Within DFT-r2SCAN, tetragonal Tm$_{2}$Ge$_{2}$O$_{7}$ is found to have a high-frequency edge of the phonon DOS of 910 cm-1, a highest long-wavelength LO phonon frequency ω$_{LO}$ of 910 cm-1, a ⟨ω$_{ph}$⟩ of 377 cm-1, a Debye temperature from the mean phonon frequency of 724 K, a widest gap in the phonon density of states of 120 cm-1 and a zero-point energy of 70.1 meV atom⁻¹.

Cs$_{3}$As$_{2}$Cl$_{9}$ in P$\bar{3}$m1, #164 was studied in r2SCAN+rVV10, where its high-frequency edge of the phonon DOS equals 319 cm-1, its ⟨ω$_{ph}$⟩ equals 125 cm-1, its Debye temperature from the mean phonon frequency equals 241 K, its widest gap in the phonon density of states equals 0 cm-1, its zero-point energy equals 23.3 meV atom⁻¹ and its specific isochoric heat capacity c$_{v}$ at T = 298 K equals 0.387 J/(g K).

Within DFT-r2SCAN, mayenite electride (Al$_{7}$Ca$_{6}$O$_{16}$) (remark: may be too low, without LO-TO splitting) is found to have a high-frequency edge of the phonon DOS of 922 cm-1.

Within r2SCAN+rVV10, Zn$_{5}$Te$_{4}$Se in P3m1, #156 is found to have a high-frequency edge of the phonon DOS of 232 cm-1, a highest long-wavelength LO phonon frequency ω$_{LO}$ of 232 cm-1, a ⟨ω$_{ph}$⟩ of 132 cm-1, a Debye temperature from the mean phonon frequency of 254 K, a widest gap in the phonon density of states of 0 cm-1 and a zero-point energy of 24.6 meV atom⁻¹.

Within DFT-r2SCAN, ZnCdS$_{2}$ in Cm, #8 is found to have a high-frequency edge of the phonon DOS of 331 cm-1, a highest long-wavelength LO phonon frequency ω$_{LO}$ of 331 cm-1, a ⟨ω$_{ph}$⟩ of 192 cm-1, a Debye temperature from the mean phonon frequency of 368 K, a widest gap in the phonon density of states of 57 cm-1 and a zero-point energy of 35.7 meV atom⁻¹.

Within DFT-r2SCAN, Pt$_{2}$Te in P6$_{3}$/mmc, #194 is found to have a high-frequency edge of the phonon DOS of 192 cm-1, a ⟨ω$_{ph}$⟩ of 115 cm-1, a Debye temperature from the mean phonon frequency of 220 K, a widest gap in the phonon density of states of 0 cm-1, a zero-point energy of 21.3 meV atom⁻¹ and a specific isochoric heat capacity c$_{v}$ at T = 298 K of 0.140 J/(g K).

CrK$_{3}$O$_{4}$ in Fmm2, #42 was studied in r2SCAN+U, where its high-frequency edge of the phonon DOS equals 860 cm-1, its highest long-wavelength LO phonon frequency ω$_{LO}$ equals 860 cm-1, its ⟨ω$_{ph}$⟩ equals 289 cm-1, its Debye temperature from the mean phonon frequency equals 555 K, its widest gap in the phonon density of states equals 296 cm-1 and its zero-point energy equals 53.8 meV atom⁻¹.

Within DFT-r2SCAN, SnMgN$_{2}$ in I$\bar{4}$2d, #122 is found to have a high-frequency edge of the phonon DOS of 707 cm-1, a highest long-wavelength LO phonon frequency ω$_{LO}$ of 707 cm-1, a ⟨ω$_{ph}$⟩ of 392 cm-1, a Debye temperature from the mean phonon frequency of 752 K, a widest gap in the phonon density of states of 100 cm-1 and a zero-point energy of 72.9 meV atom⁻¹.

LaAsO$_{3}$ in P2$_{1}$/c, #14 was studied in DFT-r2SCAN, where its high-frequency edge of the phonon DOS equals 801 cm-1, its highest long-wavelength LO phonon frequency ω$_{LO}$ equals 801 cm-1, its ⟨ω$_{ph}$⟩ equals 315 cm-1, its Debye temperature from the mean phonon frequency equals 604 K, its widest gap in the phonon density of states equals 95 cm-1 and its zero-point energy equals 58.5 meV atom⁻¹.

Within r2SCAN+rVV10, Ca(H$_{2}$PO$_{4}$)$_{2}$·H$_{2}$O in P$\bar{1}$, #2 is found to have a high-frequency edge of the phonon DOS of 3583 cm-1, a highest long-wavelength LO phonon frequency ω$_{LO}$ of 3583 cm-1, a ⟨ω$_{ph}$⟩ of 872 cm-1, a Debye temperature from the mean phonon frequency of 1674 K, a widest gap in the phonon density of states of 1123 cm-1 and a zero-point energy of 162.3 meV atom⁻¹.

CsCa(CO3)F in P-62m was studied in DFT-r2SCAN, where its high-frequency edge of the phonon DOS equals 1532 cm-1, its highest long-wavelength LO phonon frequency ω$_{LO}$ equals 1532 cm-1, its ⟨ω$_{ph}$⟩ equals 421 cm-1, its Debye temperature from the mean phonon frequency equals 808 K, its widest gap in the phonon density of states equals 308 cm-1 and its zero-point energy equals 78.3 meV atom⁻¹.

Within DFT-r2SCAN, MgZr4O9 in C2/m is found to have a high-frequency edge of the phonon DOS of 791 cm-1, a highest long-wavelength LO phonon frequency ω$_{LO}$ of 791 cm-1, a ⟨ω$_{ph}$⟩ of 379 cm-1, a Debye temperature from the mean phonon frequency of 727 K, a widest gap in the phonon density of states of 7 cm-1 and a zero-point energy of 70.5 meV atom⁻¹.

Within DFT-r2SCAN, Zn$_{5}$TeSe$_{4}$ in I$\bar{4}$m2, #119 is found to have a high-frequency edge of the phonon DOS of 239 cm-1, a highest long-wavelength LO phonon frequency ω$_{LO}$ of 239 cm-1, a ⟨ω$_{ph}$⟩ of 148 cm-1, a Debye temperature from the mean phonon frequency of 283 K, a widest gap in the phonon density of states of 0 cm-1 and a zero-point energy of 27.4 meV atom⁻¹.

ZrNi2P2 in I4/mmm was studied in DFT-r2SCAN, where its high-frequency edge of the phonon DOS equals 447 cm-1, its ⟨ω$_{ph}$⟩ equals 230 cm-1, its Debye temperature from the mean phonon frequency equals 441 K, its widest gap in the phonon density of states equals 33 cm-1, its zero-point energy equals 42.7 meV atom⁻¹ and its specific isochoric heat capacity c$_{v}$ at T = 298 K equals 0.409 J/(g K).

C$_{8}$H$_{10}$N$_{4}$O$_{2}$ in P2$_{1}$/c, #14 was studied in r2SCAN+rVV10, where its high-frequency edge of the phonon DOS equals 3586 cm-1, its highest long-wavelength LO phonon frequency ω$_{LO}$ equals 3586 cm-1, its ⟨ω$_{ph}$⟩ equals 1157 cm-1, its Debye temperature from the mean phonon frequency equals 2219 K, its widest gap in the phonon density of states equals 1487 cm-1 and its zero-point energy equals 215.2 meV atom⁻¹.

RbYSe$_{2}$O$_{6}$ in Pnma, #62 was studied in DFT-r2SCAN, where its high-frequency edge of the phonon DOS equals 885 cm-1, its highest long-wavelength LO phonon frequency ω$_{LO}$ equals 885 cm-1, its ⟨ω$_{ph}$⟩ equals 324 cm-1, its Debye temperature from the mean phonon frequency equals 621 K, its widest gap in the phonon density of states equals 217 cm-1 and its zero-point energy equals 60.2 meV atom⁻¹.

Mn$_{2}$Cd$_{3}$Te$_{5}$ in I$\bar{4}$m2, #119 was studied in r2SCAN+rVV10, where its high-frequency edge of the phonon DOS equals 203 cm-1 and its highest long-wavelength LO phonon frequency ω$_{LO}$ equals 203 cm-1.

Within r2SCAN+U+rVV10, CoSb$_{2}$S$_{2}$O$_{4}$F$_{12}$ in P$\bar{1}$, #2 is found to have a high-frequency edge of the phonon DOS of 1331 cm-1, a highest long-wavelength LO phonon frequency ω$_{LO}$ of 1331 cm-1, a ⟨ω$_{ph}$⟩ of 336 cm-1, a Debye temperature from the mean phonon frequency of 645 K, a widest gap in the phonon density of states of 423 cm-1 and a zero-point energy of 62.5 meV atom⁻¹.

Within DFT-r2SCAN, SrTiF$_{6}$·2H$_{2}$O in P2$_{1}$/c, #14 is found to have a high-frequency edge of the phonon DOS of 3778 cm-1, a highest long-wavelength LO phonon frequency ω$_{LO}$ of 3778 cm-1, a ⟨ω$_{ph}$⟩ of 690 cm-1, a Debye temperature from the mean phonon frequency of 1323 K, a widest gap in the phonon density of states of 1839 cm-1 and a zero-point energy of 128.3 meV atom⁻¹.

Within r2SCAN+U, Zn3CoFe8O16 in P-4m2 is found to have a high-frequency edge of the phonon DOS of 663 cm-1, a ⟨ω$_{ph}$⟩ of 352 cm-1, a Debye temperature from the mean phonon frequency of 675 K, a widest gap in the phonon density of states of 0 cm-1, a zero-point energy of 65.4 meV atom⁻¹ and a specific isochoric heat capacity c$_{v}$ at T = 298 K of 0.565 J/(g K).

Within DFT-r2SCAN, Sr4Ta2O9 in P-3c1 is found to have a high-frequency edge of the phonon DOS of 758 cm-1, a ⟨ω$_{ph}$⟩ of 311 cm-1, a Debye temperature from the mean phonon frequency of 598 K, a widest gap in the phonon density of states of 14 cm-1, a zero-point energy of 57.9 meV atom⁻¹ and a specific isochoric heat capacity c$_{v}$ at T = 298 K of 0.352 J/(g K).

WOCl$_{4}$ in I4, #79 was studied in r2SCAN+rVV10, where its high-frequency edge of the phonon DOS equals 1006 cm-1, its highest long-wavelength LO phonon frequency ω$_{LO}$ equals 919 cm-1, its ⟨ω$_{ph}$⟩ equals 241 cm-1, its Debye temperature from the mean phonon frequency equals 463 K, its widest gap in the phonon density of states equals 420 cm-1 and its zero-point energy equals 44.9 meV atom⁻¹.

orthorhombic TiSm$_{2}$O$_{5}$ was studied in DFT-r2SCAN, where its high-frequency edge of the phonon DOS equals 874 cm-1, its highest long-wavelength LO phonon frequency ω$_{LO}$ equals 874 cm-1, its ⟨ω$_{ph}$⟩ equals 342 cm-1, its Debye temperature from the mean phonon frequency equals 656 K, its widest gap in the phonon density of states equals 68 cm-1 and its zero-point energy equals 63.6 meV atom⁻¹.

CaBi$_{6}$O$_{20}$P$_{4}$ in P$\bar{1}$, #2 was studied in DFT-r2SCAN, where its high-frequency edge of the phonon DOS equals 1119 cm-1, its highest long-wavelength LO phonon frequency ω$_{LO}$ equals 1119 cm-1, its ⟨ω$_{ph}$⟩ equals 404 cm-1, its Debye temperature from the mean phonon frequency equals 775 K, its widest gap in the phonon density of states equals 316 cm-1 and its zero-point energy equals 75.2 meV atom⁻¹.